DFT results

When YNi2Al5 in I4/mmm is calculated with r²SCAN, the mean imaginary dielectric constant ε₂ due to interband transitions at wavelengths of 800 to 2500 nm is 26. When the neutral Ge vacancy (V$_\text{Ge}$) (site 8 of 11) in Ge$_{11}$Si$_5$ in Cm (48-atom host supercell, Ge-rich regime) is calculated with SOGGA11 (remark: doubtful: it includes the strain energy of another functional's geometry), the formation energy is 2.10 eV. When K$_2$CaH$_3$F in Immm is calculated with r²SCAN shifted to the HSE06 gap, the absorption threshold for vertical transitions at α = 1 μm⁻¹ is 4.51 eV, the computed absorption onset relative to the band gap is 0.09 eV, the absorption threshold for vertical transitions at α = 10 μm⁻¹ is 4.99 eV, the α$_{dir}$(589 nm) is 0.00 per μm and the ideal solar cell efficiency η (thickness L = 0.5 μm, direct absorption) is 0.0 %. We ran r²SCAN+rVV10 on Ca$_3$MgTe$_4$ in P4/mmm and found that its Ca phonon band center is 167 cm⁻¹, its Mg phonon band center is 123 cm⁻¹ and its Te phonon band center is 91 cm⁻¹. We ran HSE06 on Sb substituting for As (Sb$_\text{As}$) in Ta$_4$InC$_2$As in P$\bar{6}$m2 (1 out of 4) and found that its energy of substitution is 1.84 eV. We ran r²SCAN shifted to the HSE06 gap on RaAm(PO$_4$)$_2$ in C2/c and found that its n$_∞$ is 1.96, its electronic dielectric constant is 3.85, its index of refraction n for 589 nm light is 2.31, its long-wavelength Δn is 0.154, its refractive-index anisotropy at 589 nm is 0.562 and its absorption threshold for vertical transitions at α = 1 μm⁻¹ is 2.07 eV. When electrons in CaAg4F6 in P1 is calculated with r²SCAN with spin–orbit coupling (remark: The undoped crystal's own electrons and holes change the coefficient by 10 μV/K or more up to 10¹⁸ per cm³ at 900 K, and the second set's often at heavier doping and lower temperature too. Those values hang on the gap, and on giving electrons and holes the same relaxation time. r2SCAN usually makes a gap too narrow. HSE06 gives these bands a gap of 2.35 eV), the highest power factor normalised by the relaxation time at 300 K is 3.2 ×10¹⁰ W/(m K² s), the highest power factor normalised by the relaxation time at 600 K is 8.7 ×10¹⁰ W/(m K² s) and the highest power factor normalised by the relaxation time at 900 K is 16 ×10¹⁰ W/(m K² s). We ran r²SCAN on HfNb$_{15}$ in Pm$\bar{3}$m and found that its CIE 1976 lightness is 77, its CIELAB red-green coordinate a* is 3, its CIELAB b* (+ yellow, − blue) is -4 and its chroma in the CIE L*a*b* colour space is 5.